First-principles data

## GeS [Cmc2_1, orthorhombic]
vdW-DF3-opt1 results
unit-cell volume: 162.1 Å³
number of formula units Z: 4

## CdZn3Se2Te2 [R3m, rhombohedral]
PBEsol results
volume of the conventional unit cell (hexagonal axes): 636.3 Å³
number of formula units Z: 3

## Ba2MnO3 [P-3m1, trigonal]
rigid-ion Morse (force field) results
volume of the conventional unit cell: 102.3 Å³
number of formula units Z: 1

## LiBa2PuO6 [Fm-3m, cubic]
r2SCAN results
unit-cell volume (40 atoms): 580.4 Å³

## TiZr6Bi [R-3, rhombohedral]
PBEsol results
conventional cell volume (hexagonal axes): 520.4 Å³
number of formula units Z: 3

## Hf2Nb2Zn [I4/mmm, tetragonal]
PBEsol results
volume of the unit cell: 182.2 Å³
number of formula units Z: 2
volume per atom: 18.22 Å³

## MgZnO2 [P4/mmm, tetragonal]
PBEsol+D3 results
volume of the conventional unit cell: 37.55 Å³
number of atoms in the cell: 4

## V4SiS8 [F-43m]
PET-OMat-S (machine-learned potential) results
conventional cell volume (Z = 4): 886.7 Å³

## Ba2SeS2 [C2/m]
PBEsol results
conventional cell volume: 298.7 Å³
number of formula units Z: 2

## YScAl2Ge2 [Pm, monoclinic]
LDA results
conventional cell volume (6 atoms): 109.5 Å³
volume per atom: 18.25 Å³

## BaAg [Pnma]
r2SCAN results
conventional cell volume (8 atoms): 289.1 Å³

## Pb3GeSn2S2Se4 [Amm2, orthorhombic]
rev-vdW-DF2 results
volume of the conventional unit cell (Z = 2): 643.1 Å³